Simulation summary

| Formula | Space group | Theory | Result |
|---|---|---|---|
| LaAsO3 | P21/m | hybrid DFT (HSE06) | unit-cell volume 141.2 Å³; number of formula units Z 2 |
| Cs2TeO3 | P-3 | r2SCANh | unit-cell volume (Z = 2) 317.8 Å³ |
| Cs2P3Se6 | P21/c | r2SCAN+rVV10 | unit-cell volume (Z = 4) 1400 Å³ |
| In4AsPBi2 | I-4 | hybrid DFT (HSE06) | unit-cell volume 514.5 Å³; number of formula units Z 2 |
| Ruddlesden-Popper Ba2SnO4 | I4/mmm | mBEEF | unit-cell volume (Z = 2) 232.3 Å³ |
| YAlSi2O7 | C2 | DFT (PBEsol) | unit-cell volume (22 atoms) 240.7 Å³ |
| Sn3PbSi2 | I-4m2 | DFT (r2SCAN) | unit-cell volume (12 atoms) 366.9 Å³ |
| In2SeS | P-3m1 | PBE+D4 | unit-cell volume 223.4 Å³; number of formula units Z 2 |
| Bi2TeBr | R-3m | rev-vdW-DF2 | unit-cell volume (hexagonal axes, Z = 6) 847.4 Å³ |
| MoPt6Ag | P4/mmm | DFT (r2SCAN) | unit-cell volume 123.2 Å³; number of formula units Z 1 |
| KC2N3 | Cmcm | HSE06+D3 | unit-cell volume (Z = 4) 309.4 Å³ |
| Ba2CeSnO6 | P4/mmm | DFT (r2SCAN) | unit-cell volume 158.5 Å³; number of formula units Z 1 |
| Cs2InBiBr4Cl2 | I4/mmm | PET-OMat-S (machine-learned potential) | unit-cell volume 827.9 Å³; number of formula units Z 2 |
| β-NaAlO2 | - | PET-OMat-S (machine-learned potential) | unit-cell volume 203.7 Å³; number of formula units Z 4 |
| Cs2LaBiS4 | P2/m | DFT (PBEsol) | unit-cell volume 244.5 Å³; number of formula units Z 1 |
| BeCdGeO4 | I-4 | DFT (PBEsol) | unit-cell volume 167.8 Å³; number of formula units Z 2 |
| ZnCdTeSe | Pmm2 | DFT (PBEsol) | unit-cell volume 113.9 Å³; number of formula units Z 1 |
| Mg2ZrV2O6 | Pnma | r2SCAN+U | unit-cell volume 476.1 Å³; number of formula units Z 4; volume per atom 10.82 Å³ |
| fluorite-type PtSn2 | Fm-3m | MS2 | unit-cell volume 265.6 Å³; number of atoms in the cell 12; volume per atom 22.13 Å³ |
| Be3CdS2Te2 | R3m | PBEsol+D3(BJ) | unit-cell volume (hexagonal axes, 24 atoms) 481.3 Å³ |
| KBeH3 | Immm | DFT (r2SCAN) | unit-cell volume (20 atoms) 391.8 Å³ |
| NiWMoAl | F-43m | DFT (r2SCAN) | unit-cell volume (Z = 4) 228.3 Å³; volume per atom 14.27 Å³ |
| Nd4O5Se | P-3m1 | DFT (r2SCAN) | unit-cell volume (Z = 1) 174.2 Å³; volume per atom 17.42 Å³ |
| Mo3Cr4 | I4/mmm | DFT (r2SCAN) | unit-cell volume (Z = 2) 196.4 Å³ |
| Ba2IrO4 | I4/mmm | DFT (PBEsol) | unit-cell volume 209.3 Å³; number of formula units Z 2 |
| NaBiO2 | R-3m | DFT-LDA | unit-cell volume (hexagonal axes) 222.2 Å³; number of formula units Z 3 |
| CoBeSi | P4/nmm | DFT (r2SCAN) | unit-cell volume 62.04 Å³; number of atoms in the cell 6 |
| MgRhVO4 | Imma | SCAN | unit-cell volume (Z = 4) 302.1 Å³; volume per atom 10.79 Å³ |
| Ta | Fm-3m | EAM (force field) | unit-cell volume 70.97 Å³; number of atoms in the cell 4 |
| Zr3Ni2Si4 | C2/m | DFT (r2SCAN) | unit-cell volume 276.1 Å³; number of formula units Z 2 |
| ordered Cd0.5Hg0.5S | Pmn21 | PBE+D3(BJ) | unit-cell volume (8 atoms) 204.0 Å³; volume per atom 25.50 Å³ |
| ilmenite AgSbO3 | - | r2SCANh | unit-cell volume (hexagonal axes, 30 atoms) 411.3 Å³ |